Computed values

formula  symmetry  functional  magnetic moment [Bohr magnetons per atom]
CrIr5  Cmmm  r2SCAN meta-GGA  0.18